Simulation summary

formula; symmetry; functional; cell volume V [Å³]; number of formula units Z
Zn₃SnO₄; P3m1, no. 156; GGA-PBEsol; 105.9; 1